Simulation summary

Crystal & Space group & Case & Theory & Result \\
\hline
ThRhIn & P$\bar{6}$2m, No. 189 & - & GGA-PBEsol & formation energy -0.8 eV per atom \\
Ag$_2$Cu$_3$InSn$_2$ & Pm, No. 6 & -1% biaxial strain in the (100) plane & r²SCAN & density of states within about 0.2 eV of the Fermi level 0.330 states/eV per atom; energy relative to the unstrained cell 1.578 meV/atom; mean in-plane stress, positive in tension -1.021 GPa \\